First-principles data

palladium platinum silicide (PdPtSi2) [P2_1/m, monoclinic]
functional: DFT-PBE
unit cell volume (8 atoms): 121.8 Å³

CdZnSeTe [R3m, rhombohedral]
functional: DFT-PBE
unit cell volume (hexagonal axes): 353.0 Å³
number of formula units Z: 3
volume per atom: 29.41 Å³

lanthanum aluminum oxide (LaAlO3) [P3m1, trigonal]
functional: SevenNet-0 (machine-learned potential)
unit cell volume (5 atoms): 70.60 Å³

Cu2HgGeSTe2Se [Cm, monoclinic]
functional: DFT-PBEsol
unit cell volume: 390.5 Å³
number of formula units Z: 2

barium titanium tantalum oxide (Ba2TiTaO6) [Fm-3m, cubic]
functional: DFT (LDA)
unit cell volume: 510.8 Å³
number of formula units Z: 4

LuAsS4 [I4_1/amd, tetragonal]
functional: vdW-DF-C09
unit cell volume: 566.8 Å³
number of atoms in the cell: 24
volume per atom: 23.62 Å³

Ag [R-3m, rhombohedral]
functional: PW91
unit cell volume (hexagonal axes, 9 atoms): 161.3 Å³

strontium lead iodide (SrPbI) [P4/nmm, tetragonal]
functional: DFT (r2SCAN)
unit cell volume (6 atoms): 217.5 Å³
volume per atom: 36.25 Å³

Ni3Sn-type Ti3In
functional: AM05
unit cell volume (Z = 2): 139.7 Å³
volume per atom: 17.46 Å³

radium lanthanum chromium oxide (RaLa2Cr2O7) [I4/mmm, tetragonal]
functional: r2SCAN+U
unit cell volume (Z = 2): 320.9 Å³

barium aluminum molybdenum oxide (Ba3Al2MoO9) [P-3m1, trigonal]
functional: PET-MAD-S 1.6+D3(BJ) (machine-learned potential)
unit cell volume (Z = 1): 183.3 Å³

Sc6Ru4CuAu [I4/mmm]
functional: SevenNet-0 (machine-learned potential)
unit cell volume: 417.2 Å³
number of atoms in the cell: 24

TaMoS3Te [P3m1, trigonal]
functional: PBE+D3(BJ)
unit cell volume (6 atoms): 114.3 Å³

yttrium nickel arsenide (Y2NiAs2) [P6_3/mmc, hexagonal]
functional: r2SCAN+rVV10
unit cell volume (Z = 2): 204.3 Å³

P2Te2O9 [Cc, monoclinic]
functional: r2SCAN+rVV10
unit cell volume: 668.7 Å³
number of formula units Z: 4
volume per atom: 12.86 Å³

SrP4O11 [C2]
functional: DFT (r2SCAN)
unit cell volume (32 atoms): 476.8 Å³

titanium niobium carbide (Ti3NbC2) [R-3m, rhombohedral]
functional: DFT (r2SCAN)
unit cell volume (hexagonal axes): 485.3 Å³
number of formula units Z: 6

MgMn2Rh3 intermetallic [P4/mmm, tetragonal]
functional: DFT (r2SCAN)
unit cell volume: 84.70 Å³
number of formula units Z: 1
volume per atom: 14.12 Å³

In3Ga5Se6S2 [P3m1, trigonal]
functional: PET-OMAD-S+D3(BJ) (machine-learned potential)
unit cell volume: 382.1 Å³
number of formula units Z: 1

lead tin selenide (PbSnSe2) [Cmmm, orthorhombic]
functional: r2SCAN+rVV10
unit cell volume (32 atoms): 890.6 Å³

NiCuAl2 [I-4m2]
functional: hybrid DFT (HSE06)
unit cell volume (Z = 2): 100.5 Å³

platinum gold oxide (PtAuO2) [P2/m, monoclinic]
functional: DFT (r2SCAN)
unit cell volume: 113.1 Å³
number of atoms in the cell: 8

LaAuPd2 intermetallic [R3m, rhombohedral]
functional: hybrid DFT (HSE06)
unit cell volume (hexagonal axes): 259.3 Å³
number of atoms in the cell: 12
volume per atom: 21.60 Å³

PdNiCu3 intermetallic [C2/c, monoclinic]
functional: DFT (r2SCAN)
unit cell volume: 239.5 Å³
number of atoms in the cell: 20